Calculated properties

HSEsol gives NaTlSe2 (I-42d, tetragonal) a volume per atom of 31.0 Å3/atom.
r²SCAN, for the best-conducting or the mean polarisation predicts that AcAu2 (P6/mmm, hexagonal) has a lowest plasmon energy (best-conducting or mean polarization) of 3.03 eV.